Formula & Space group & Theory & CIE L* & CIE a* & b* coordinate in CIELAB colour space & CIE 1976 a,b chroma \\
\hline
Ta2MoPd & P4/mmm & r2SCAN & 79 & -1 & -3 & 3 \\
orthorhombic Cu2AsSeS2 & Cmc21, #36 & r2SCAN & 61 & -3 & -6 & 7 \\
orthorhombic MoW5Ta2 & Pbam, #55 & r2SCAN & 79 & 2 & 2 & 3 \\
monoclinic Au3Cu2Pd2 & C2/m, #12 & r2SCAN & 81 & 1 & 5 & 5 \\
monoclinic NiCuTe4 & C2/m, #12 & r2SCAN & 87 & 0.00 & 7 & 7 \\